Simulation summary

## CaMnSnBr6 (space group P-31c)
r2SCAN+U+rVV10 results
cell volume: 555.5 Å³
number of atoms in the cell: 18

## Mn4Pt4BiSb3 (space group P-43m)
r2SCAN results
unit-cell volume: 244.7 Å³
number of atoms in the cell: 12
volume per atom: 20.39 Å³

## Sc3CoC4 (space group Immm, no. 71)
SevenNet-0 (machine-learned potential) results
unit-cell volume (16 atoms): 178.9 Å³
volume per atom: 11.18 Å³

## CuAu-type copper indium ditelluride
revPBE results
unit-cell volume (4 atoms): 128.1 Å³
volume per atom: 32.02 Å³

## ThFe4Al8 (space group I4/mmm, no. 139)
r2SCAN results
cell volume (26 atoms): 390.3 Å³

## Rb2Pb2AsBi (space group P3m1, no. 156)
r2SCAN results
cell volume: 235.2 Å³
number of formula units Z: 1

## ordered Cd0.5Hg0.5S (space group Pmn21, no. 31)
MACE-MPA-0+D3(BJ) (machine-learned potential) results
cell volume (8 atoms): 205.7 Å³
volume per atom: 25.71 Å³

## Ba2CdSeO6 (space group Fm-3m)
LDA results
unit-cell volume (40 atoms): 522.0 Å³

## NaBSiS4 (space group I-4, no. 82)
SevenNet-l3i5 (machine-learned potential) results
unit cell volume (Z = 2): 285.8 Å³

## LiLuNiSn (space group F-43m)
r2SCAN+rVV10 results
unit cell volume: 261.3 Å³
number of formula units Z: 4

## InGa2As2Sb (space group P1, no. 1)
PBEsol results
remark: doubtful: it relaxed to a cell whose proportions differ from the given one's by over 8%
volume of the unit cell (Z = 1): 158.0 Å³
volume per atom: 26.33 Å³

## NaBC5 (space group Pm, no. 6)
r2SCAN results
unit-cell volume (14 atoms): 153.3 Å³

## Hf3MoZn2 (space group Fd-3m, no. 227)
r2SCAN results
unit cell volume (Z = 16): 1753 Å³

## NaTlSe2 (space group P-6m2, no. 187)
r2SCAN results
volume of the unit cell (4 atoms): 117.0 Å³

## Al3V3N8 (space group P-6, no. 174)
PBE results
volume of the unit cell (Z = 1): 177.6 Å³

## Pb4SiIBr3 (space group P-43m, no. 215)
PBE results
unit cell volume (9 atoms): 381.6 Å³

## Ti4HfC4 (space group I4/m, no. 87)
r2SCAN+SOC results
unit cell volume: 212.3 Å³
number of atoms in the cell: 18

## LuSbO4 (space group I41/a, no. 88)
PBEsol results
unit cell volume (24 atoms): 287.2 Å³

## MoSTe (space group R3m, no. 160)
LDA results
unit cell volume (hexagonal axes, 9 atoms): 180.0 Å³

## Pb7SnS6Se2 (space group C2/m, no. 12)
r2SCAN results
unit-cell volume (Z = 2): 867.1 Å³
volume per atom: 27.10 Å³

## SbSCl9 (trichlorosulfonium hexachloroantimonate) (space group R-3m, no. 166)
r2SCAN+D4 results
volume of the unit cell (hexagonal axes): 1781 Å³
number of atoms in the cell: 66

## Zr2BCl (space group P63/mmc)
PBEsol results
unit cell volume (8 atoms): 131.4 Å³
volume per atom: 16.42 Å³

## Y2TeH4 (space group R-3m, no. 166)
HSE06 results
cell volume V (hexagonal axes): 286.5 Å³
number of atoms in the cell: 21
volume per atom: 13.64 Å³

## Y2C3N6 (space group R-3c, no. 167)
MACE-MPA-0 (machine-learned potential) results
volume of the conventional unit cell (hexagonal axes, Z = 6): 1075 Å³
volume per atom: 16.28 Å³